Calculated properties

Q: What does r2SCAN+SOC give for electrons in Te2Se (R3m) (remark: The undoped crystal's own electrons and holes change the coefficient by 10 μV/K or more up to 10¹⁹ per cm³ at 600 K and up to 10²⁰ at 900 K, and the second set's often at heavier doping and lower temperature too. Those values hang on the gap, and on giving electrons and holes the same relaxation time. r2SCAN usually makes a gap too narrow. HSE06 gives these bands a gap of 0.41 eV)?
A: The max. power factor/τ (Seebeck magnitude ≥ 100 μV/K, T = 300 K) is 12 ×10¹⁰ W/(m K² s).

Task: estimate the r²SCAN result for Ni12CuB5 (Immm, no. 71).
Answer: mean atoms-in-molecules (AIM) charge on Ni 0.08 e, mean atoms-in-molecules (AIM) charge on Cu -0.09 e and mean atoms-in-molecules (AIM) charge on B -0.17 e

Task: estimate the r²SCAN result for SrFeCoP2 (I-4m2).
Answer: unscreened free-electron (Drude) plasma energy 3.42 eV, smallest principal value of unscreened ħω_p 2.21 eV, lowest bulk plasmon energy 16.74 eV, solar absorptance of an opaque sample 51 %, daylight transmittance of a 10 nm film 36 % and bandwidth of hyperbolic dispersion 0.00 eV

Task: estimate the a model fitted to full electron-phonon transport (PBEsol, on bands fitted to HSE06's, with spin-orbit coupling) result for Th3P4 (thorium(IV) phosphide) (I-43d, no. 220) (carriers: holes).
Answer: p-type PF_max 25 μW/(cm K²)

Task: estimate the r²SCAN result for SrLiAs (P-6m2).
Answer: wavenumber of the lowest-lying optical phonon at the Brillouin zone centre (negative if imaginary) 97.58 cm-1

Task: estimate the r²SCAN result for HfAg2Zn3 (P4/mmm, no. 123).
Answer: N(EF) with SOC 0.37 per eV per atom

Q: What does HSE06 give for NiIrO4 (P2/c, no. 13)?
A: The calculated direct gap Eg^dir is 1.25 eV.

Task: estimate the HSE06 result for LiAgGa2S4 (I-42m, no. 121) (+1.2% equibiaxial strain in (001)).
Answer: wavenumber of the lowest-lying optical phonon at the Brillouin zone centre (negative if imaginary) 63.74 cm-1